Simulation summary

When tetragonal SrMgBi (I4/mmm, No. 139) is calculated with HSE06 hybrid DFT (remark: doubtful: it includes the strain energy of another functional's geometry), the formation energy is -0.7 eV/atom.
We ran r2SCAN meta-GGA on Sc6Ge2SeS3 (C2/m) and found that its plasma frequency is 3.74 eV, its rms Fermi velocity is 5.90 ×10⁵ m/s, its resistivity times mean free path is 21.5 ×10⁻¹⁶ Ω m², its lowest plasma frequency is 3.34 eV, its highest plasma frequency is 3.94 eV and its resistivity times mean free path along best axis is 19.0 ×10⁻¹⁶ Ω m².